formula	symmetry	case	theory	result
tetragonal Ba2SnO4(001) grown on hexagonal MoSe2(0001)	-	-	r2SCAN+rVV10 with HSE06 band edges	band offset VBM(film) − VBM(substrate) -0.0805 eV; band offset CBM(film) − CBM(substrate) 2.94 eV
Zn4SeS3	P-43m, no. 215	conduction electrons	HSE06 + SOC	thermoelectric power (TEP) at 300 K with doping of 1e+18 per cubic centimetre -283 μV/K; thermoelectric power (TEP) at 300 K with doping of 1e+19 per cubic centimetre -113 μV/K; thermoelectric power (TEP) at 300 K with doping of 1e+20 per cubic centimetre -30 μV/K